First-principles data

Sr3AuGa (C2/m) | r2SCAN | net spin moment (with spin-orbit coupling): 0.34 μB per formula unit
orthorhombic Np3S5 (No. 62) | r2SCAN | net spin moment (with spin-orbit coupling): 10.61 μB per formula unit